First-principles data

NiGaSn (space group F$\bar{4}$3m, No. 216), point defect O$_{\mathrm{i}}^{0}$, 24-site supercell by AM05+U → DOS near E$_{F}$ (about ±0.4 eV) 0.374 states/eV per atom
NbWPtAl$_{5}$ (space group Pmm2, No. 25) by r2SCAN → DOS near E$_{F}$ (about ±0.4 eV) 0.407 states/eV per atom
Nb$_{4}$VC$_{2}$N$_{3}$ (space group P3m1, No. 156) by r2SCAN+D3(BJ) → DOS near E$_{F}$ (about ±0.4 eV) 0.472 states/eV per atom
Sc6Co3AsP2 (space group C2), at 10 GPa by PBEsol → DOS near E$_{F}$ (about ±0.4 eV) 0.653 states/eV per atom
Ca8Ni3Pt (space group Pm), -0.8% uniaxial strain along [001] by PBEsol → DOS near E$_{F}$ (about ±0.4 eV) 0.728 states/eV per atom, ΔE vs. the undeformed cell 0.243 meV atom⁻¹, uniaxial stress (tension positive) -0.307 GPa
Cs$_{2}$PbCrCl$_{6}$ (space group I4/m, No. 87) by optB88-vdW → DOS near E$_{F}$ (about ±0.4 eV) 0.210 states/eV per atom, near-E$_{F}$ spin polarization 100 %, largest single-site spin moment (m$_{max}$) 3.579 Bohr magnetons
Co$_{2}$Ni$_{2}$Cu$_{3}$ (space group R$\bar{3}$m, No. 166) by LDA → DOS near E$_{F}$ (about ±0.4 eV) 0.960 states/eV per atom, near-E$_{F}$ spin polarization -54.83 %, largest single-site spin moment (m$_{max}$) 1.464 Bohr magnetons
VSnPt$_{2}$Se$_{8}$ (space group P2/m, No. 10), point defect Nb$_{\mathrm{Sn}}$, 1/4 substitution by rVV10 (remark: doubtful: the cells may differ in a second way, such as a distortion that only some of them made, so their differences needn't come from the stated change) → DOS near E$_{F}$ (about ±0.4 eV) 0.395 states/eV per atom, near-E$_{F}$ spin polarization 29.39 %, total spin moment per cell 4.779 Bohr magnetons, largest single-site spin moment (m$_{max}$) 1.308 Bohr magnetons
Heusler MnCo$_{2}$Ge, point defect Al$_{\mathrm{Mn}}$, 25% Al substitution by TPSS → DOS near E$_{F}$ (about ±0.4 eV) 0.321 states/eV per atom, near-E$_{F}$ spin polarization 75.42 %, total spin moment per cell 16.02 Bohr magnetons, largest single-site spin moment (m$_{max}$) 3.048 Bohr magnetons
MgLa$_{2}$NbO$_{6}$ (space group R$\bar{3}$, No. 148), point defect N$_{\mathrm{O}}$, 1/18 substitution by HSE06 → DOS near E$_{F}$ (about ±0.4 eV) 0.016 states/eV per atom
Hf$_{2}$Zr$_{3}$NbN$_{6}$ (space group P4mm, No. 99) by vdW-DF3-opt2 → DOS near E$_{F}$ (about ±0.4 eV) 0.345 states/eV per atom
MoGe (space group P2$_{1}$3, No. 198) by r2SCAN → DOS near E$_{F}$ (about ±0.4 eV) 0.662 states/eV per atom
tungsten(III) oxide (space group R$\bar{3}$c, No. 167) by MS2 → DOS near E$_{F}$ (about ±0.4 eV) 0.110 states/eV per atom
Si4Ge3C (space group P-43m) by LDA → DOS near E$_{F}$ (about ±0.4 eV) 0.094 states/eV per atom, excess enthalpy over a mechanical mixture of F$\bar{4}$3m SiC and F$\bar{4}$3m SiGe 265.2 meV atom⁻¹
TaSi$_{4}$C$_{5}$ (space group P3m1, No. 156), point defect Ga$_{\mathrm{Ta}}$, 1/4 substitution by PBEsol → DOS near E$_{F}$ (about ±0.4 eV) 0.108 states/eV per atom
Co$_{6}$NiTa$_{2}$V$_{2}$ (space group P3m1, No. 156), -4.5% (0001) biaxial strain, out-of-plane dimension fixed by HSEsol → DOS near E$_{F}$ (about ±0.4 eV) 0.364 states/eV per atom